Computed values

We ran r2SCAN+U on Mn2As2O7 (manganese pyroarsenate) (C2/m, No. 12) and found that its magnetic moment is 0.00 μB/formula unit.

When Th2Co2Sn (Cmmm, No. 65) is calculated with DFT (r2SCAN), the magnetic moment is 0.00 μB/formula unit.